Calculated properties

Task: estimate the DFT-PBEsol result for CsLaZr2Se6 [P-6m2].
Answer: unit cell volume 263.5 Å³ and number of atoms in the cell 10

Task: estimate the r2SCAN+rVV10 result for tetragonal LiBe2GaSe4 [I-4].
Answer: unit cell volume 312.2 Å³, number of atoms in the cell 16 and volume per atom 19.51 Å³

Task: estimate the r2SCAN+rVV10 result for GaAlSbAs [R3m].
Answer: unit cell volume (hexagonal axes, 12 atoms) 309.7 Å³

Q: What does rVV10 give for ZrPt4S5Se5 [Cm]?
A: The unit cell volume (Z = 2) is 649.1 Å³.

Task: estimate the DFT-PBEsol result for tetragonal AuAgZn2 [P4/mmm].
Answer: unit cell volume 60.83 Å³ and number of formula units Z 1

Task: estimate the DFT-PBE result for β-cobalt aluminide.
Answer: unit cell volume 23.13 Å³ and number of formula units Z 1

Q: What does rVV10 give for monoclinic bismuth selenobromide (BiSeBr) [P2_1/m]?
A: The unit cell volume (6 atoms) is 194.5 Å³.

Task: estimate the PET-OMat-S (machine-learned potential) result for cubic Mo2CoNiSi2 [F-43m].
Answer: unit cell volume (Z = 16) 1379 Å³ and volume per atom 14.37 Å³